Calculated properties

We ran r2SCAN+rVV10 on tetragonal HgSe4SiTl2 in #121 and found that its per-atom electron population of the occupied Se(4p) states is 4.6 and its occupied Se 4p band center relative to the valence band maximum is -2.40 eV. We ran MACE-MPA-0 (machine-learned potential) on hexagonal Ca6PdSb2 in #189 and found that its incompressibility is 36 GPa. We ran r2SCAN and r2SCAN+rVV10 on trigonal ordered Cd0.5Zn0.5Se in #156 (remark: signs depend on the cell's orientation) and found that its electronic contribution to the Pockels coefficient r33 is -3.44 pm/V, its electronic contribution to the Pockels coefficient r51 is 0.77 pm/V, its electronic contribution to the Pockels coefficient r13 is 0.79 pm/V and its electronic contribution to the Pockels coefficient r22 is 0.12 pm/V. When Ca2CuAu3Al4 in P-4m2 is calculated with r²SCAN, the C_abs/V of a small sphere in water (400–700 nm) is 26 μm²/μm³ and the C_abs/V of a small sphere in water (700–1350 nm) is 4.2 μm²/μm³. We ran r²SCAN on La2Rh4InSb3 in P-4m2 and found that its ρ × λ (worst axis) is 43.0 ×10⁻¹⁶ Ω m² and its current spin polarization is 7 %. When monoclinic RhS4 in #14 is calculated with r2SCAN+rVV10, the incompressibility is 39 GPa. We ran GAM on selenium substituting for tellurium (next to 4 Cd) in trigonal Cd5MgS4Te2 in #156 (1/8 substitution) (remark: doubtful: it includes the strain energy of another functional's geometry) and found that its energy of substitution is -0.51 eV. We ran r2SCAN+U+rVV10 on monoclinic CoCu2O5Sb in #14 and found that its atomic volume is 11.9 Å^3/atom. When rhombohedral CuLi4Pu3S8 in #166 is calculated with r²SCAN, the Bader volume averaged over Li sites is 3.9 Å3, the Bader volume averaged over Cu sites is 12.8 Å3, the Bader volume averaged over Pu sites is 18.9 Å3 and the Bader volume averaged over S sites is 29.1 Å3. When cubic Co6RhSc12 in #204 is calculated with r²SCAN, the Curie point temperature is 192 K, the magnetic ordering temperature in the mean-field approximation is 274 K and the Weiss temperature θW is 274 K. When orthorhombic BaO6 in #61 is calculated with r²SCAN, the Bader volume averaged over Ba sites is 24.0 Å3 and the Bader volume averaged over O sites is 14.1 Å3. We ran RPBE on a (2-1-16)-oriented rhombohedral Bi2RuSe6Y9 surface in #148 and found that its DFT (RPBE) adsorption energy for N* is -1.63 eV. When Ni2PdCu6 in P-6m2 is calculated with r2SCAN+SOC, the magnetization due to electron spin is 0.07 T. When CoSeO3·2H2O in P21/c is calculated with HSE06, the high-frequency dielectric constant ε∞ is 2.93, the n is 1.71, the birefringence is 0.089, the below-bandgap Fresnel reflectance is 0.069 and the αe is 10.0 Å³ per formula unit. Experiment gives CoSeO3·2H2O (P21/c) a refractive index of 1.728 (cobaltomenite, at 589 nm, single value for biaxial crystal). When rhombohedral BaBi2HfO6 in #146 is calculated with HSE06, the computed band gap Eg is 4.09 eV. When monoclinic Co2MnTe6 in #12 is calculated with r2SCAN+SOC, the magnetization due to electron spin is 0.14 T. We ran r²SCAN on ZnBeSe2 in Cm (at 600 K) and found that its lattice thermal conductivity is 7.3 W/(m K), its monoisotopic lattice thermal conductivity is 7.5 W/(m K), its lattice thermal conductivity of a polycrystal with 100 nm grains is 4.3 W/(m K), its phonon thermal diffusivity Dph is 3.6 mm²/s, its constant-volume heat capacity is 2.02 MJ/(m³ K) and its heat-capacity-weighted mean anharmonic linewidth relative to frequency (%) is 1.7. When C15 Ir2Y is calculated with PBEsol+SOC, the resistivity ρ at 300 K is 150.0 μΩ-cm. We ran GGA-PBEsol on tetragonal In4IrPt3Sr2 in #115 (pressure: 3 GPa) and found that its density of states N(E) averaged over approximately EF ± 0.2 eV is 0.500 states/eV per atom. When orthorhombic Co5Mn6Zn in #65 is calculated with r²SCAN, the computed band gap Eg is 0.00 eV. When orthorhombic AgMn2Sc6 in #71 is calculated with r2SCAN+SOC, the magnetization due to electron spin is 0.20 T. When Sn3GeRuP4 in P1 is calculated with GGA-PBEsol, the computed band gap Eg is 0.58 eV. We ran r²SCAN on orthorhombic AcMgNO in #29 and found that its atomic volume is 16.6 Å^3/atom. We ran r2SCAN+rVV10 on KIn2PuBr6 in R3 and found that its total magnetic moment per atom is 0.50 Bohr magnetons per atom. When orthorhombic Si2SnSr2 in #65 is calculated with r²SCAN, the modulus of rigidity is 31.9 GPa, the Young modulus is 78.1 GPa, the Poisson's coefficient ν is 0.22, the calculated density is 4.30 g/cm3, the bulk modulus under hydrostatic loading is 46.5 GPa and the elastic anisotropy index Aᵁ is 0.30. When orthorhombic Mg2NiSr in #63 is calculated with r²SCAN, the elastic stiffness constant C11 is 57.8 GPa, the elastic stiffness constant C12 is 25.6 GPa, the elastic stiffness constant C13 is 35.5 GPa, the elastic stiffness constant C22 is 43.9 GPa, the elastic stiffness constant C23 is 21.8 GPa and the elastic stiffness constant C33 is 66.5 GPa. When SrLa2Fe2O7 in I4/mmm is calculated with r2SCAN+U, the energy offset ΔE to the next same-spin valence band is 0.00 eV. When SrBiCuOSe2 in P21/m (at 300 K) is calculated with r²SCAN, the upper cut-off frequency enclosing 50% of the integrated spectral thermal conductivity κ(ω) is 34 1/cm and the upper cut-off frequency enclosing 90% of the integrated spectral thermal conductivity κ(ω) is 536 1/cm. We ran r2SCAN shifted to the HSE06 gap on monoclinic Ba2KN4Re in #4 and found that its refractive index in the long-wavelength limit is 2.24, its high-frequency dielectric constant ε∞ is 5.01, its n at 589 nm is 2.34, its Δn (long-wavelength limit) is 0.045, its birefringence Δn at 589 nm is 0.057 and its Abbe value is 15. We ran r²SCAN on a (100)-oriented tetragonal CuLa2Pt4Si3 surface in #115 (top layer LaPt2CuSi, then LaPt2Si2 and, on the other side, top layer LaPt2Si2, then LaPt2CuSi) and found that its surface energy γ̄ (mean of top and bottom surfaces) is 1.32 J/m² and its mean direction-averaged surface stress (tensile positive) is 1.6 N/m. When rhombohedral In2Mg3Se6 in #146 is calculated with r2SCAN+rVV10, the Bader volume averaged over Mg sites is 6.8 Å3, the Bader volume averaged over In sites is 20.9 Å3 and the Bader volume averaged over Se sites is 40.4 Å3. When tetragonal Cu3SbSe4 in #121 (temperature: 300 K) is calculated with r²SCAN, the upper cut-off frequency enclosing 50% of the integrated spectral thermal conductivity κ(ω) is 33 1/cm and the upper cut-off frequency enclosing 90% of the integrated spectral thermal conductivity κ(ω) is 82 1/cm.